r²SCAN gives ScPd6Al (P4/mmm) a zz component of the Sc electric-field-gradient tensor in its principal axis system of -0.05 ×10²¹ V/m², a quadrupole asymmetry parameter for scandium of 0.00, a Sc quadrupolar coupling constant CQ (absolute value) of 0.292 MHz, a highest-frequency Sc NQR line of 0.063 MHz, a zz component of the Al electric-field-gradient tensor in its principal axis system of -0.30 ×10²¹ V/m² and a quadrupole asymmetry parameter for aluminum of 0.00.
r2SCAN+U gives LaNiO3 (Pm-3m, #221) a zz component of the La electric-field-gradient tensor in its principal axis system of 0.00 ×10²¹ V/m², a zz component of the Ni electric-field-gradient tensor in its principal axis system of 0.00 ×10²¹ V/m², a zz component of the O electric-field-gradient tensor in its principal axis system of 11.5 ×10²¹ V/m², a quadrupole asymmetry parameter for oxygen of 0.00, an O quadrupolar coupling constant CQ (absolute value) of 7.11 MHz and a highest-frequency O NQR line of 2.13 MHz.